{"compound": "RuBiYO₆", "space_group": "P3̄1c, #163", "method": "DFT-r2SCAN", "DOS(E_F) (with SOC) [per eV per atom]": 0.23}
{"compound": "Ag₇CmTiV₇O₈F₃₂", "space_group": "P1, #1", "method": "DFT-r2SCAN", "atomic volume [Å^3/atom]": 13.0}
{"compound": "GaBaPO", "space_group": "P3m1, #156", "method": "DFT-r2SCAN", "nearest-neighbour bond length d(Ga–O) [Å]": 1.86, "nearest-neighbour bond length d(Ga–P) [Å]": 2.46, "nearest-neighbour bond length d(Ba–O) [Å]": 2.53}
{"compound": "MnY₃C₃", "space_group": "Cmcm, #63", "method": "DFT-r2SCAN", "Y 4d PDOS at E_F (states/eV/Y atom)": 0.45, "Mn 3d PDOS at E_F (states/eV/Mn atom)": 0.63, "C 2p PDOS at E_F (states/eV/C atom)": 0.14}
{"compound": "film of I4₁/amd YVO₄(100) on R3̄m RbNdS₂(0001)", "method": "r2SCAN+rVV10", "W_sep [J/m2]": 0.25, "closest atomic contact across the interface [Å]": 2.89, "interface dipole potential [eV]": 2.35}
{"compound": "Pa₂K₂Se₅", "space_group": "Cmce, #64", "method": "r2SCAN+rVV10", "EFG tensor eigenvalue V_zz for K [×10²¹ V/m²]": -1.45, "η of the EFG at K": 0.84, "magnitude of the K quadrupole coupling constant [MHz]": 2.11, "highest zero-field quadrupole resonance frequency of the K nuclei [MHz]": 1.17}
{"compound": "KCu4Cl7", "space_group": "Pmn21", "method": "r2SCAN+U+rVV10", "volume magnetization μ_0M [T]": 0.086, "spin polarization of the density of states at the Fermi level [%]": -100}
{"compound": "RhCo₂S₄", "space_group": "Imma, #74", "method": "DFT-r2SCAN", "44 component of the elastic stiffness tensor in Voigt notation [GPa]": 59.9, "55 component of the elastic stiffness tensor in Voigt notation [GPa]": 61.3, "66 component of the elastic stiffness tensor in Voigt notation [GPa]": 53.2}